A15 NiV3
functional: MACE-MPA-0 (machine-learned potential)
unit cell volume: 100.7 Å³
number of atoms in the cell: 8
volume per atom: 12.58 Å³

trigonal SnPd3Mg2 in P-3m1
functional: optB88-vdW
volume of the conventional unit cell (6 atoms): 100.2 Å³

rhombohedral Sn2Te2Se in R-3m
functional: rVV10
volume of the conventional unit cell (hexagonal axes, 15 atoms): 467.7 Å³

monoclinic Pt3CaP2F2 in C2/m
functional: r2SCAN
unit cell volume: 2475 Å³
number of atoms in the cell: 160

monoclinic Sc3Y2O7 in C2/m
functional: PBE
cell volume V: 289.2 Å³
number of atoms in the cell: 24

NbGaP in P-62m
functional: MACE-MPA-0 (machine-learned potential)
volume of the conventional unit cell: 140.9 Å³
number of formula units Z: 3

orthorhombic BiSnNa2 in Pbcm
functional: r2SCAN+rVV10
unit cell volume (16 atoms): 467.2 Å³
volume per atom: 29.20 Å³

hexagonal Ag3Y3Si2Ge in P-62m
functional: PBEsol
volume of the unit cell (Z = 1): 175.9 Å³

CaHfTa2O8 in P2
functional: optB88-vdW
cell volume: 150.3 Å³
number of formula units Z: 1

tetragonal GaCoLa2O6 in P4/m
functional: r2SCAN+U
unit-cell volume: 113.3 Å³
number of atoms in the cell: 10

trigonal In4GeSiS4 in P-3m1
functional: HSE06
volume of the conventional unit cell: 553.8 Å³
number of formula units Z: 2

CaAl2Si2-type Cd2BaAs2
functional: SevenNet-l3i5+D3(BJ) (machine-learned potential)
volume of the unit cell: 136.1 Å³
number of formula units Z: 1

orthorhombic BiAuCa2 in Amm2
functional: r2SCAN+rVV10
unit cell volume (8 atoms): 226.0 Å³
volume per atom: 28.25 Å³

rock salt zirconium nitride in Fm-3m
functional: PET-MAD-S 1.6 (machine-learned potential)
cell volume: 97.33 Å³
number of atoms in the cell: 8
volume per atom: 12.17 Å³

Ti2MoMn3 in P4/mmm
functional: PET-OMat-S (machine-learned potential)
volume of the unit cell: 79.38 Å³
number of atoms in the cell: 6

Cs3Mg2Cl7 in I4/mmm
functional: r2SCAN+rVV10
cell volume: 684.7 Å³
number of atoms in the cell: 24

NiB4N4 in Pmm2
functional: r2SCAN
volume of the unit cell (36 atoms): 232.2 Å³

triclinic Ti3FeBa2Na2Si4O18 in P1
functional: r2SCAN+U
unit cell volume (30 atoms): 380.7 Å³
volume per atom: 12.69 Å³

SrNb4O6 in P4/mmm
functional: r2SCAN
unit cell volume (Z = 2): 282.7 Å³

orthorhombic Cu5Co5Y2 in Pmmm
functional: r2SCAN
cell volume (12 atoms): 169.3 Å³

orthorhombic PtCoY2 in Amm2
functional: r2SCAN
unit cell volume (8 atoms): 175.0 Å³

orthorhombic Pt3Pd in Cmmm
functional: r2SCAN
unit-cell volume: 121.4 Å³
number of atoms in the cell: 8

C49 titanium disilicide
functional: PET-MAD-S 1.6 (machine-learned potential)
volume of the conventional unit cell (Z = 4): 169.5 Å³

tetragonal Al2Pt2NiFeTi2 in P-4m2
functional: r2SCAN
volume of the conventional unit cell (8 atoms): 111.4 Å³

trigonal Al3PtNi in P3m1
functional: SevenNet-l3i5 (machine-learned potential)
unit cell volume (5 atoms): 75.14 Å³

monoclinic MoPtSe4 in C2/m
functional: r2SCAN+rVV10
cell volume: 255.9 Å³
number of atoms in the cell: 12
volume per atom: 21.32 Å³

orthorhombic SnHf2SiO8 in Cmm2
functional: PBEsol
unit cell volume: 267.7 Å³
number of formula units Z: 2

BeHg2ZnTe4 in R3m
functional: MACE-MPA-0 (machine-learned potential)
unit cell volume (hexagonal axes, 24 atoms): 752.1 Å³

monoclinic Mg3CaH4As4 in P2
functional: MACE-MPA-0 (machine-learned potential)
unit cell volume (Z = 1): 227.4 Å³

orthorhombic Al3Cu in Cmmm
functional: EAM (force field)
cell volume: 124.1 Å³
number of atoms in the cell: 8

CsCl-type InSe in Pm-3m
functional: r2SCAN
unit cell volume: 46.63 Å³
number of atoms in the cell: 2

tetragonal ReCr3 in P4/mmm
functional: r2SCAN
unit cell volume: 48.92 Å³
number of formula units Z: 1
volume per atom: 12.23 Å³